Computed values

tetragonal La3SmInSbAs3 in P4/nmm
functional: DFT-r2SCAN
remark: 4f moments left out
net magnetization: 0.0 μB per atom

orthorhombic Mg2InPN4 in Pmn21
functional: DFT-r2SCAN
upper bound on the polarization switching barrier: 352 meV atom⁻¹
upper bound on the ideal switching field: 64.7 MV/cm
energy of the nonpolar reference structure relative to the polar phase: 352 meV atom⁻¹